{"compound": "Lu2Zn17", "space_group": "P6_3/mmc, no. 194", "method": "r²SCAN", "energy above hull [meV/atom]": 0.0, "cohesive energy [eV/atom]": 2.01, "states at Fermi level [per eV per atom]": 0.24, "unenhanced Sommerfeld coefficient [mJ/(mol K²)]": 10.6, "density [g/cm³]": 8.43}
{"compound": "ordered Ba0.25Ca0.75Te", "space_group": "P6_3/mmc, no. 194", "method": "r2SCAN+rVV10", "vibrational entropy (50 K) [J/(mol K)]": 13.2, "vibrational entropy (100 K) [J/(mol K)]": 35.4, "vibrational entropy (200 K) [J/(mol K)]": 65.6, "vibrational entropy (298 K) [J/(mol K)]": 84.8, "vibrational entropy (600 K) [J/(mol K)]": 119.0, "vibrational entropy (1000 K) [J/(mol K)]": 144.4}
{"compound": "Co5Pt4", "space_group": "I4/mmm", "method": "r²SCAN", "energy above hull [meV/atom]": 61, "cohesive energy [eV/atom]": 5.22, "states at Fermi level [per eV per atom]": 0.56, "unenhanced Sommerfeld coefficient [mJ/(mol K²)]": 11.79, "density [g/cm³]": 15.13, "formation energy with spin-orbit coupling [eV/atom]": -0.065}
{"compound": "Y5BiSb4", "space_group": "Immm, no. 71", "method": "r2SCAN+rVV10", "energy above hull [meV/atom]": 1, "cohesive energy [eV/atom]": 4.90, "states at Fermi level [per eV per atom]": 0.11, "unenhanced Sommerfeld coefficient [mJ/(mol K²)]": 2.6, "density [g/cm³]": 6.35, "formation energy with spin-orbit coupling [eV/atom]": -1.349}